{"formula": "Pb3MoO6", "sg": "C2/c", "xc": "HSE06", "theoretical Eg (direct) [eV]": 3.20, "mass per unit volume [g/cm^3]": 7.35}
{"formula": "Nb3W2Mo2", "sg": "P-1", "xc": "r2SCAN", "unscreened Drude plasma energy [eV]": 7.27, "minimum Drude plasma frequency over polarization directions [eV]": 7.04, "lowest plasmon energy [eV]": 10.79, "plasmonic FOM (−Re ε/Im ε) at 633 nm": 0.19, "solar absorptance of an opaque sample [%]": 32, "visible light transmission (VLT) through a 10 nm film [%]": 18}
{"formula": "Lu2MgGe2", "sg": "P4/mbm", "case": "holes", "xc": "r2SCAN + spin-orbit coupling", "remark": "The undoped crystal's own electrons and holes change the coefficient by 10 μV/K or more up to 10²¹ per cm³ at 300 K, up to 10²¹ at 600 K and up to 10²¹ at 900 K, and the second set's often at heavier doping and lower temperature too. Those values hang on the overlap, and on giving electrons and holes the same relaxation time. r2SCAN can close a real gap. HSE06 gives these bands no gap", "Seebeck coefficient α for a doping density of 1e+18/cm³ at 600 K [uV/K]": 5, "Seebeck coefficient α for a doping density of 1e+19/cm³ at 600 K [uV/K]": 5, "Seebeck coefficient α for a doping density of 1e+20/cm³ at 600 K [uV/K]": 5, "Seebeck coefficient α for a doping density of 1e+21/cm³ at 600 K [uV/K]": 3}
{"formula": "Sn2Se3", "sg": "R-3m", "xc": "r2SCAN+rVV10", "formation enthalpy [eV/atom]": -0.43}
{"formula": "Y2HfCu4Ge4", "sg": "Immm", "xc": "r2SCAN", "Y 4d contribution to N(EF) in states per eV per Y atom": 0.35, "Hf 5d contribution to N(EF) in states per eV per Hf atom": 0.71, "Cu 3d contribution to N(EF) in states per eV per Cu atom": 0.078, "Ge 4s contribution to N(EF) in states per eV per Ge atom": 0.016, "Ge 4p contribution to N(EF) in states per eV per Ge atom": 0.19}
{"formula": "AlGeTe3", "sg": "P-31m", "case": "holes", "xc": "HSE06 + spin-orbit coupling", "Seebeck coefficient α for a doping density of 1e+18/cm³ at 600 K [uV/K]": 570, "Seebeck coefficient α for a doping density of 1e+19/cm³ at 600 K [uV/K]": 376, "Seebeck coefficient α for a doping density of 1e+20/cm³ at 600 K [uV/K]": 213, "Seebeck coefficient α for a doping density of 1e+21/cm³ at 600 K [uV/K]": 117}
{"formula": "C14H18N12NiO8", "sg": "P-1", "xc": "HSE06", "theoretical Eg [eV]": 3.67}
{"formula": "Sr4NiAu", "sg": "C2/c", "xc": "r2SCAN", "3d orbital population per Ni atom (occupied states)": 9.2, "occupied Ni 3d band center relative to the Fermi level [eV]": -1.19, "5d orbital population per Au atom (occupied states)": 9.9, "occupied Au 5d band center relative to the Fermi level [eV]": -4.84}
{"formula": "NaLuAs2O6", "sg": "R3", "xc": "r2SCAN+D3(BJ)-ATM", "harmonic mean of the directional hole effective masses [m_0]": 1.415}
{"formula": "Nb5Ir4Au", "sg": "P4/mmm", "xc": "r2SCAN", "average Bader charge of Nb [e]": 1.17, "average Bader charge of Ir [e]": -1.23, "average Bader charge of Au [e]": -0.96}
{"formula": "half-Heusler GdPtSb", "case": "evaluated at temperature T = 300 K", "xc": "r2SCAN", "force from third-order IFCs as % of that from second-order IFCs at classical thermal displacements": 16, "four-phonon percentage of the total scattering rate of heat-carrying phonons": 9, "percentage contribution of tunneling to thermal conductivity": 2}
{"formula": "SrAs2O6", "sg": "P-31m", "case": "interstitial Sr", "xc": "r2SCAN with HSE06 band edges", "remark": "further charges may be stable", "ZPL energy for hole capture by the 0 charge state [eV]": 3.46, "relaxation energy for hole capture in charge state 0 [eV]": 1.21, "mean phonon energy ħω for hole capture at q = 0 [meV]": 52, "lower bound to the Huang-Rhys S factor for hole capture at a centre in charge state 0": 23.1, "classical hole capture barrier (q = 0) [eV]": 1.05, "luminescence band maximum for radiative capture of a hole by the defect with charge 0 [eV]": 2.25}
{"formula": "SrLa2Mg3", "sg": "P4/mmm", "xc": "r2SCAN", "Sr-site Vzz [×10²¹ V/m²]": -3.17, "(Vxx − Vyy)/Vzz at the Sr site": 0.00, "absolute value of the nuclear quadrupole coupling constant of strontium [MHz]": 23.4, "highest zero-field quadrupole resonance frequency of the Sr nuclei [MHz]": 3.90, "La-site Vzz [×10²¹ V/m²]": 3.19, "(Vxx − Vyy)/Vzz at the La site": 0.00}
{"formula": "SeF6", "sg": "R-3", "xc": "HSE06", "theoretical Eg [eV]": 6.48}
{"formula": "Cr6PdRh", "sg": "Pm-3", "xc": "AM05", "theoretical Eg [eV]": 0.00}
{"formula": "Mn4Co8Ga3Al", "sg": "R-3m", "xc": "r2SCAN", "average Bader volume per Mn atom [Å3]": 10.5, "average Bader volume per Co atom [Å3]": 12.9, "average Bader volume per Ga atom [Å3]": 11.8, "average Bader volume per Al atom [Å3]": 5.6}
{"formula": "TiGeSi2O8", "sg": "Immm", "case": "+1.6% (001) biaxial strain, out-of-plane dimension fixed", "xc": "r2SCAN+D3(BJ)", "lowest q = 0 optical phonon frequency ν_opt (minus sign if imaginary) [1/cm]": 127.9, "direction-averaged optical dielectric constant": 4.438, "directionally averaged long-wavelength refractive index": 2.107}
{"formula": "Ga9As8N", "sg": "P1", "xc": "r2SCAN", "distance between the nearest gallium and nitrogen atoms [Å]": 2.01, "distance between the nearest gallium and arsenic atoms [Å]": 2.39}
{"formula": "BaLa2PdO5", "sg": "P4/mbm", "case": "electrons", "xc": "r2SCAN + spin-orbit coupling", "remark": "The electrons are so heavy that they may hop rather than move in bands, which the calculation assumes", "largest ratio of power factor to scattering time at 300 K [×10¹⁰ W/(m K² s)]": 15, "largest ratio of power factor to scattering time at 600 K [×10¹⁰ W/(m K² s)]": 11, "largest ratio of power factor to scattering time at 900 K [×10¹⁰ W/(m K² s)]": 8.6}
{"formula": "Ba4InBi8", "sg": "Pmm2", "xc": "r2SCAN+rVV10", "worst-axis ρ0λ [×10⁻¹⁶ Ω m²]": 127}
{"formula": "BaSrCaMoO6", "sg": "F-43m", "xc": "r2SCAN", "remark": "signs depend on the cell's orientation", "second-order nonlinear coefficient d14 [pm/V]": -0.53}
{"formula": "Ir2ZnGe", "sg": "P4/mmm", "xc": "PBEsol", "lowest q = 0 optical phonon frequency ν_opt (minus sign if imaginary) [1/cm]": 84.08, "phonon contribution to the basal-plane electrical resistivity at 300 K [μΩ·cm]": 9.989, "phonon-limited electrical resistivity ρc at 300 K [μΩ·cm]": 13.21, "electron-phonon coupling parameter": 0.190, "conduction-electron mean free path at 300 K [nm]": 20.17}
{"formula": "Ba2AsSe4", "sg": "P2_1/m", "xc": "r2SCAN+rVV10", "5p orbital population per Ba atom (occupied states)": 6.0, "occupied Ba 5p band center relative to the Fermi level [eV]": -13.25, "4s orbital population per As atom (occupied states)": 1.7, "occupied As 4s band center relative to the Fermi level [eV]": -11.88, "4p orbital population per As atom (occupied states)": 2.9, "4p orbital population per Se atom (occupied states)": 4.9}
{"formula": "KSrF3", "sg": "Pnma", "xc": "r2SCAN", "3p orbital population per K atom (occupied states)": 6.0, "band center ε_3p − E_VBM of occupied K states [eV]": -9.47, "2p orbital population per F atom (occupied states)": 5.8, "band center ε_2p − E_VBM of occupied F states [eV]": -0.43}
{"formula": "GaAl2Sb3", "sg": "Cc", "case": "Sb on the Ga site", "xc": "r2SCAN+rVV10 with HSE06 band edges", "remark": "further charges may be stable", "ZPL energy for hole capture by the 0 charge state [eV]": 0.79, "relaxation energy for hole capture in charge state 0 [eV]": 0.10, "mean phonon energy ħω for hole capture at q = 0 [meV]": 22, "lower bound to the Huang-Rhys S factor for hole capture at a centre in charge state 0": 4.6, "classical hole capture barrier (q = 0) [eV]": 1.19, "luminescence band maximum for radiative capture of a hole by the defect with charge 0 [eV]": 0.69}
{"formula": "ScRuPtGa", "sg": "F-43m", "xc": "r2SCAN", "Sc 3d contribution to N(EF) in states per eV per Sc atom": 0.085, "Ru 4d contribution to N(EF) in states per eV per Ru atom": 0.18, "Pt 5d contribution to N(EF) in states per eV per Pt atom": 0.065, "Ga 4s contribution to N(EF) in states per eV per Ga atom": 0.001, "Ga 4p contribution to N(EF) in states per eV per Ga atom": 0.050}
{"formula": "RbNa2CrO4", "sg": "I-42m", "xc": "r2SCAN+U", "absolute value of the nuclear quadrupole coupling constant of sodium [MHz]": 4.87, "highest zero-field quadrupole resonance frequency of the Na nuclei [MHz]": 2.44, "Cr-site Vzz [×10²¹ V/m²]": 9.68, "(Vxx − Vyy)/Vzz at the Cr site": 0.00, "absolute value of the nuclear quadrupole coupling constant of chromium [MHz]": 35.1, "highest zero-field quadrupole resonance frequency of the Cr nuclei [MHz]": 17.6}
{"formula": "Nb4Mo2Sn3C3", "sg": "C2/c", "xc": "r2SCAN", "Nb 4d contribution to N(EF) in states per eV per Nb atom": 0.80, "Mo 4d contribution to N(EF) in states per eV per Mo atom": 0.99, "Sn 5s contribution to N(EF) in states per eV per Sn atom": 0.038, "Sn 5p contribution to N(EF) in states per eV per Sn atom": 0.23, "C 2p contribution to N(EF) in states per eV per C atom": 0.096}
{"formula": "Tl2TcBr5Cl", "sg": "I4mm", "xc": "r2SCAN+rVV10", "in-plane (ab) electron effective mass [m_0]": 1.1, "electron effective mass along the c axis [m_0]": 5.4}
{"formula": "ScRu2In", "sg": "Fm-3m", "xc": "r2SCAN", "5p orbital population per In atom (occupied states)": 2.1, "occupied In 5p band center relative to the Fermi level [eV]": -2.88}
{"formula": "Ag2BeGeO4", "sg": "I-4", "case": "electrons", "xc": "HSE06 + spin-orbit coupling", "Seebeck coefficient α for a doping density of 1e+18/cm³ at 900 K [uV/K]": -502, "Seebeck coefficient α for a doping density of 1e+19/cm³ at 900 K [uV/K]": -307, "Seebeck coefficient α for a doping density of 1e+20/cm³ at 900 K [uV/K]": -132}
{"formula": "Y2Cu3Ag", "sg": "P4mm", "xc": "r2SCAN", "worst-axis ρ0λ [×10⁻¹⁶ Ω m²]": 25.4}